Computed values

At the r²SCAN shifted to the HSE06 gap level, monoclinic TlCuPO4 (C2/c, no. 15) shows an energy at which direct absorption first reaches 1 per micrometre of 3.48 eV, a theoretical onset–gap separation (E_onset − E_gap) of 0.05 eV, an energy at which direct absorption first reaches 10 per micrometre of 3.56 eV, a direct contribution to the absorption coefficient at 589 nm of 0.00 per μm and an ideal solar cell efficiency for a 0.5 μm thick absorber with direct absorption only of 1.3 %.
At the r²SCAN with spin–orbit coupling level, Nb3Fe8Rh (P3m1) shows a spin contribution to the magnetization of 1.30 T.
At the DFT-LDA level, In2AsP (P4/mmm) (+0.75% shear strain between [001] and [110]) shows a DOS within ~0.2 eV of EF of 0.599 states/eV per atom.
At the r2SCAN meta-GGA level, tetragonal Ta5Ni2C5 (I4/mmm, no. 139) shows a modulus of rigidity of 165.2 GPa and a Young modulus of 418 GPa.
At the r2SCAN meta-GGA level, cubic MnPtZn2 (Fm-3m, no. 225) shows a NN Mn–Zn separation of 2.63 Å and a NN Pt–Zn separation of 2.63 Å.
At the MACE-MPA-0 (machine-learned potential) level, a (11-20)-oriented trigonal SnSi3C2Ge2 surface (P3m1, no. 156) (9.0 Å film) shows a surface energy of 0.63 J m-2.
According to r2SCAN meta-GGA, orthorhombic Pt3Cu4 (Imm2, no. 44) has an ε2 at 0.5 eV excluding the intraband (Drude) term of 99, an ε2 at 0.75 eV excluding the intraband (Drude) term of 58, an ε2 at 1 eV excluding the intraband (Drude) term of 46, an ε2 at 1.25 eV excluding the intraband (Drude) term of 41, an ε2 at 1.5 eV excluding the intraband (Drude) term of 28 and an ε2 at 2 eV excluding the intraband (Drude) term of 19.
According to HSE06 hybrid DFT, rhombohedral Li3Al3SiO8 (R-3m, no. 166) has a theoretical direct gap Eg^dir of 8.47 eV and a theoretical band gap with SOC of 8.26 eV.
At the r2SCAN meta-GGA level, hexagonal K3NdSi2O7 (P63/mcm, no. 193) (remark: has imaginary modes) shows a largest imaginary phonon frequency of -30 cm^-1 and a max. phonon frequency of 1052 cm^-1.
According to r2SCAN meta-GGA, monoclinic IrP3O9 (Cc, no. 9) has an energy above the convex hull of 16 meV per atom, a cohesive energy of 5.22 eV atom⁻¹, a crystallographic density Dx of 4.44 g/cc and a ΔEf with SOC of -1.933 eV atom⁻¹.
According to r2SCAN meta-GGA, orthorhombic BaSr2Mg2 (Cmcm, no. 63) has a NN Sr–Mg separation of 3.59 Å.
At the r²SCAN+rVV10 level, a (100) slab of InOF-1 (C16H8In2O10) (terminated by H (out of In2H), with a half layer of H2O4, 2 O, 2 In (out of In2H) and 2 C beneath) shows an outward displacement of the outermost H atoms relative to the slab centre of -0.23 Å.
At the r²SCAN+rVV10 shifted to the HSE06 gap level, tetragonal NH4TcO4 (I41/a, no. 88) shows an energy at which direct absorption first reaches 1 per micrometre of 4.98 eV, a theoretical onset–gap separation (E_onset − E_gap) of 0.14 eV, an energy at which direct absorption first reaches 10 per micrometre of 5.06 eV, a direct contribution to the absorption coefficient at 589 nm of 0.00 per μm and an ideal solar cell efficiency for a 0.5 μm thick absorber with direct absorption only of 0.0 %.
According to r²SCAN+rVV10, triclinic C32H28Cl2CuN4O2 (P-1, no. 2) has a per-atom electron population of the occupied N(2p) states of 3.2, an occupied N 2p band center relative to the valence band maximum of -5.72 eV, a per-atom electron population of the occupied H(1s) states of 0.7, an occupied H 1s band center relative to the valence band maximum of -5.75 eV, a per-atom electron population of the occupied Cu(3d) states of 9.3 and an occupied Cu 3d band center relative to the valence band maximum of -2.15 eV.
According to r2SCAN meta-GGA, tellurium dissolved at low concentration in tetragonal Hf2PdSb3 (P-4m2, no. 115) (remark: it replaces Pd; with a chemical potential of -1.09 eV for the replaced atom) has a solution enthalpy referenced to the pure solute element of -1.03 eV.
At the r2SCAN meta-GGA level, tetragonal Rb3Au2Br (P4/mmm, no. 123) shows a modulus of rigidity of 10 GPa and a Young modulus of 24 GPa.
According to r²SCAN+rVV10, La6NiTe2 (P-62m) has a magnetic polarization J of 0.029 T and a spin polarisation P(EF) of -3 %.
At the r2SCAN meta-GGA level, cubic CeB6 (Pm-3m, no. 221) shows a ⟨V_Bader⟩(Ce) of 19.1 Å³ and a ⟨V_Bader⟩(B) of 8.5 Å³.
At the HSE06 hybrid DFT level, cubic BaSrCrTaO6 (F-43m, no. 216) (remark: not the ground state) shows a unit cell dimension a of 7.963 Å, a crystallographic density Dx of 7.286 g/cc, a mean nearest-neighbour distance of 2.151 Å, a shortest bond length from O to its first coordination sphere of 1.983 Å and a first-shell O bond distance (max.) of 1.999 Å.
According to r2SCAN meta-GGA, ZrTiRh (P4/nmm) has a per-atom electron population of the occupied Zr(4d) states of 3.1, a centre of gravity of the occupied Zr 4d states with respect to the Fermi energy of -1.84 eV, a per-atom electron population of the occupied Ti(3d) states of 2.8, a centre of gravity of the occupied Ti 3d states with respect to the Fermi energy of -1.67 eV, a per-atom electron population of the occupied Rh(4d) states of 8.3 and a centre of gravity of the occupied Rh 4d states with respect to the Fermi energy of -3.24 eV.
At the HISS level, monoclinic Pb6S2TeSe3 (Cm, no. 8) shows a mixing enthalpy with respect to P-3m1 Pb3STe2 and P-3m1 Pb3SSe2 of 6.778 meV per atom.
According to HSE06 with r²SCAN's spin-orbit shift, a bilayer with phosphorene on top of ZrSSe has a theoretical band gap of the bottom layer of 1.38 eV and a theoretical band gap of the top layer of 1.55 eV.
According to rSCAN, TiAgGa2 (P4/mmm) (on the lattice of ZrAgGa2) has a DOS within ~0.2 eV of EF of 0.467 states/eV per atom and an average electron speed at the Fermi level of 4.810 10⁵ m/s.
At the r2SCAN meta-GGA level, rhombohedral La2RuAl3 (R-3m, no. 166) shows a C_abs/V of a small sphere in water (400–700 nm) of 14 μm²/μm³ and a C_abs/V of a small sphere in water (700–1350 nm) of 4.2 μm²/μm³.
According to r2SCAN meta-GGA, amorphous Al2O3 with a Mg metal gate (remark: a learned potential made the glass; this method failed a lab check: effective work function on HfO₂) has an EWF of 3.41 eV.
At the HSE06 hybrid DFT level, trigonal CsNaThBr6 (P-31c, no. 163) shows a theoretical energy band gap of 5.73 eV.
According to HSE06 hybrid DFT, tetragonal NbZnPt2 (P4/mmm, no. 123) has a cell volume per atom of 15.4 Å³ per atom.
At the GGA-PBEsol level, hexagonal BaCaO2 (P63/mmc, no. 194) shows a minimum optical phonon frequency ω_min at the Γ point (imaginary modes negative) of 68.78 cm^-1, a direction-averaged optical dielectric constant of 4.397, a long-wavelength refractive index n∞ averaged over polarisation directions of 2.097 and a birefringence Δn (ne − no) of 0.008.
According to PET-OMat-S (machine-learned potential), tetragonal InSbS4 (I-4, no. 82) has a Voigt–Reuss–Hill shear modulus of 5.83 GPa, a modulus of elasticity (Hill average) of 14.74 GPa, an elastic stiffness coefficient c11 of 18.14 GPa, an elastic stiffness coefficient c12 of 1.17 GPa, an elastic stiffness coefficient c13 of 11.09 GPa and an elastic stiffness coefficient c33 of 19.97 GPa.
According to r²SCAN+rVV10, triclinic C16H12Cl3NO3 (P-1, no. 2) has a Bader partial charge averaged over C sites of 0.27 e, a Bader partial charge averaged over H sites of 0.09 e, a Bader partial charge averaged over O sites of -1.20 e, a Bader partial charge averaged over N sites of -1.28 e and a Bader partial charge averaged over Cl sites of -0.17 e.
According to r²SCAN+rVV10, triclinic Pm6CoBr10 (P-1, no. 2) has a cell volume per atom of 32.3 Å³ per atom.
At the r²SCAN+D3(BJ) level, rhombohedral Ga2PbBr6 (R3, no. 146) (-3% biaxial strain in the (0001) plane) shows a minimum optical phonon frequency ω_min at the Γ point (imaginary modes negative) of 22.19 cm^-1.